Calculated properties

crystal & space group & case & method & remark & result & expt. \\
\hline
Mg2ScO2(BO3) & #55 & electron carriers & HSE06 + SOC & - & thermopower at 900 K for a doping level of 1e+18 cm⁻³ -770 uV/K; thermopower at 900 K for a doping level of 1e+19 cm⁻³ -572 uV/K; thermopower at 900 K for a doping level of 1e+20 cm⁻³ -374 uV/K; thermopower at 900 K for a doping level of 1e+21 cm⁻³ -186 uV/K & - \\
Bi2Cu2O2TeSe & #99 & p-type transport & HSE06 + SOC & - & thermopower at 300 K for a doping level of 1e+18 cm⁻³ 556 uV/K; thermopower at 300 K for a doping level of 1e+19 cm⁻³ 420 uV/K; thermopower at 300 K for a doping level of 1e+20 cm⁻³ 222 uV/K; thermopower at 300 K for a doping level of 1e+21 cm⁻³ 54 uV/K & - \\
RbCeTe2 & #166 & - & r²SCAN+rVV10 & without LO-TO splitting & highest-frequency Γ mode without LO–TO splitting 145 cm-1 & - \\
Cu2HgSnSe2S2 & Fmm2 & holes & HSE06 + SOC & - & peak thermoelectric power factor per relaxation time at 300 K 12 ×10¹⁰ W/(m K² s); peak thermoelectric power factor per relaxation time at 600 K 37 ×10¹⁰ W/(m K² s); peak thermoelectric power factor per relaxation time at 900 K 64 ×10¹⁰ W/(m K² s) & - \\
Mg3Rh4Si & #139 & - & DFT (r2SCAN) & - & ⟨q_Bader⟩(Mg) 1.59 e; ⟨q_Bader⟩(Rh) -1.32 e; ⟨q_Bader⟩(Si) 0.51 e & - \\
HfSi2/Si(111) interface, with Al segregated at the interface & - & - & r²SCAN with HSE06 band edges & this method failed its lab check & Schottky barrier height for electrons 0.53 eV; Schottky barrier height for holes 0.59 eV & - \\
BiNi2Se2 & P63/mmc & - & r²SCAN+rVV10 & - & exfoliation energy (E_exf) 30.7 meV/Å^2; energy of exfoliation 77 meV/atom; monolayer density of states at the Fermi level 0.45 per eV per atom; work function of the layer 5.46 eV; layer thickness between outermost atomic planes 4.90 Å & - \\
AuIn & #62 & ε_[100] = +3.6%, uniaxial & PBEsol+D3(BJ) & - & electronic density of states near the Fermi level (within about 0.2 eV) 0.317 states/eV per atom & - \\
InTe & P63/mmc & - & r²SCAN+rVV10 & - & mass density 6.72 g/cm³; cohesive energy 2.95 eV atom⁻¹; DOS(E_F) 0.309 per eV per atom & InTe (tetragonal, I4/mcm): density 6.29 g/cm³ \\
ordered Ti0.5Zr0.5S1.5Se0.5 & #6 & - & HSE06+D3 & - & calculated band-gap energy 0.91 eV & - \\
MgSiN2(010) covered by Sb2Te3(0001) & - & - & r²SCAN+rVV10 with HSE06 band edges & - & barrier height for holes going from Sb2Te3 to MgSiN2 1.54 eV; barrier height for electrons going from MgSiN2 to Sb2Te3 -3.84 eV & - \\
Sr2GeSe4(010)/polar orthorhombic ZrO2(110) stack & - & - & r²SCAN+rVV10 & - & work of separation (WoS) 1.11 J/m^2; minimum interfacial distance 2.37 Å; interface dipole potential 0.0421 eV & - \\